Calculated properties

Crystal & Symmetry & Case & Theory & Remark & Result \\
\hline
tetragonal HoNi₄P₂ & P4₂/mnm, no. 136 & - & r²SCAN & - & mean Ho Bader volume 13.8 Å3; mean Ni Bader volume 11.1 Å3; mean P Bader volume 15.0 Å3 \\
tetragonal Pd$_5$AgGa & P4/mmm & - & r²SCAN & - & 400–700 nm absorption cross section per volume of a sphere in water in the small-particle limit 20 μm²/μm³; 700–1350 nm absorption cross section per volume of a sphere in water in the small-particle limit 5.3 μm²/μm³ \\
InGa4Al3P8 & P-4m2 & neutral In-on-Al antisite (site 2 of 2), 32-atom cell & r2SCAN+D3(BJ)-ATM & - & calculated largest spacing between adjacent energy levels near the Fermi level 1.735 eV; calculated occupied-unoccupied gap 1.735 eV \\
hexagonal CaAlAsO & P6$_3$mc & - & PET-MAD-S 1.6+D3(BJ) (machine-learned potential) & - & lowest Γ-point phonon frequency excluding acoustic modes (imaginary reported as negative) 84.35 cm⁻¹; average lattice thermal conductivity at room temperature 9.785 W m-1 K-1; phonon thermal conductivity perpendicular to the c-axis at room temperature 11.02 W m-1 K-1; κ$_L$ along the c axis at room temperature 7.314 W m-1 K-1; isotopically pure lattice thermal conductivity κ$_{pure}$ at room temperature, averaged over x, y and z 9.859 W m-1 K-1 \\
orthorhombic ScZrCu$_6$ & Pmm2 & - & r²SCAN & - & ρλ along the worst axis 18.8 ×10⁻¹⁶ Ω m² \\
Cu2CoGaO4 & P-3m1 & - & r2SCAN+U & - & Cu–O nearest-neighbor distance 1.83 Å; Co–O nearest-neighbor distance 1.93 Å; Ga–O nearest-neighbor distance 1.97 Å \\
Ba2MgCdAu4Zn4 & C2/m & on the lattice of Ba2MgInAu4Zn4 & HISS & - & calculated E$_{gap}$ 0.00 eV \\
schreibersite (triiron phosphide) & - & - & RPBE & - & single-crystal elastic constant C33 260 GPa; single-crystal elastic constant C44 79.0 GPa; single-crystal elastic constant C66 89.2 GPa \\
rhombohedral CaBi$_3$Fe$_3$TiO$_{12}$ & R3 & - & GGA-PBEsol & doubtful & cell volume per atom 11.6 Å^3/atom \\
NaBaSbS3 & P21/c & holes & HSE06 with spin–orbit coupling & - & thermopower at room temperature for a doping level of 1e+18 cm⁻³ 515 uV/K; thermopower at room temperature for a doping level of 1e+19 cm⁻³ 319 uV/K; thermopower at room temperature for a doping level of 1e+20 cm⁻³ 146 uV/K; thermopower at room temperature for a doping level of 1e+21 cm⁻³ 45 uV/K \\
tetragonal Li$_2$SrGeS$_4$ & I$\bar{4}$2m & Co atom occupying a Li lattice site, under the most favorable growth conditions for the defect & r2SCAN with HSE06 band edges & - & defect formation energy at mid-gap 0.49 eV \\
monoclinic Zr$_5$TiN$_6$ & C2/m & - & r²SCAN & - & K$_0$ 263 GPa \\